Computed values

ZrGa$_2$I$_4$Br$_2$ (C2/m, monoclinic) by r2SCAN+rVV10 => unit cell volume (18 atoms) 666.4 Å³
PdNiSi (P4/nmm, tetragonal) by DFT (PBEsol) => unit cell volume (6 atoms) 74.55 Å³, volume per atom 12.42 Å³
InNbO4 (Cmcm) by r2SCAN+D3(BJ) => unit cell volume (24 atoms) 349.7 Å³
Al$_3$CrY$_3$Si$_2$ (P$\bar{6}$2m, hexagonal) by r2SCAN meta-GGA => unit cell volume (9 atoms) 176.4 Å³
Tl$_8$SeS$_7$O$_{24}$F$_8$ (Cm, monoclinic) by HSE06 hybrid DFT => unit cell volume 1702 Å³, number of formula units Z 2, volume per atom 17.73 Å³
CdMg$_{11}$P$_4$N$_4$ (Cm, monoclinic) by r2SCAN meta-GGA => unit cell volume (40 atoms) 588.4 Å³
β-tridymite SiO2 (P63/mmc) by SevenNet-l3i5 (machine-learned potential) => unit cell volume 207.5 Å³, number of formula units Z 4
NaBa2Cu3S5 (C2/m) by PBE+D3 => unit cell volume 905.5 Å³, number of formula units Z 4, volume per atom 20.58 Å³
MoW$_2$VS$_8$ (P$\bar{6}$m2, hexagonal) by PBE+D3(BJ) => unit cell volume (Z = 1) 205.6 Å³
BaSrHfTiO6 (F-43m) by DFT (PBE) => unit cell volume 542.4 Å³, number of formula units Z 4, volume per atom 13.56 Å³
ZrHTeCl (R3m) by r2SCAN+rVV10 => unit cell volume (hexagonal axes) 241.3 Å³, number of formula units Z 3
Na3HSe (Pm-3m) by r2SCAN+rVV10 => unit cell volume (5 atoms) 89.60 Å³
AlK$_3$P$_2$ (Ibam, orthorhombic) by DFT (PBEsol) => unit cell volume (Z = 4) 680.8 Å³, volume per atom 28.37 Å³
PtBrCl (P21) by r2SCAN+rVV10 => unit cell volume (6 atoms) 143.0 Å³
HfSiO$_4$ (P4/nbm, tetragonal) by r2SCAN meta-GGA => unit cell volume 115.3 Å³, number of atoms in the cell 12
MnGeCl$_4$ (C2/m, monoclinic) by r2SCAN+U+rVV10 => unit cell volume (Z = 2) 289.3 Å³, volume per atom 24.11 Å³
Ra4TiSi3O12 (Pm) by HSE06 hybrid DFT => unit cell volume 319.4 Å³, number of atoms in the cell 20
Al$_4$CuNiMo$_2$ (Amm2, orthorhombic) by HSE06 hybrid DFT => unit cell volume (Z = 2) 219.3 Å³
Na$_2$MoO$_6$Se (P6$_3$, hexagonal) by r2SCAN+U => unit cell volume (20 atoms) 296.0 Å³, volume per atom 14.80 Å³
Ga$_8$Sr$_4$Ge$_{15}$ (R3, rhombohedral) by r2SCAN+rVV10 => unit cell volume (hexagonal axes) 3653 Å³, number of atoms in the cell 162
Al$_4$Au$_3$Ru (P4/mmm, tetragonal) by r2SCAN meta-GGA => unit cell volume (8 atoms) 121.5 Å³
Cu (I4/mmm, tetragonal) by DFT (PBEsol) => unit cell volume 22.99 Å³, number of atoms in the cell 2
RhIrMo$_2$ (P4/mmm, tetragonal) by DFT-LDA => unit cell volume (4 atoms) 56.79 Å³, volume per atom 14.20 Å³
GaPd$_3$ (Pm$\bar{3}$m, cubic) by r2SCAN meta-GGA => unit cell volume (4 atoms) 58.84 Å³